Simulation summary

Calculations on Co3Si [Pm-3m] with MACE-MPA-0 (machine-learned potential) yield a cell volume V of 41.99 Å³ and a number of atoms in the cell of 4. Calculations on Li2Au3F6 [C2/m] with SevenNet-0 (machine-learned potential) yield a cell volume V of 356.2 Å³, a number of formula units Z of 2 and a volume per atom of 16.19 Å³. Calculations on ZrWO5 [I4mm, no. 107] with DFT (PBEsol) yield a cell volume V of 273.4 Å³ and a number of formula units Z of 2. Calculations on Y2AlSi [Amm2, no. 38] with DFT (PBEsol) yield a cell volume V of 182.2 Å³, a number of formula units Z of 2 and a volume per atom of 22.78 Å³.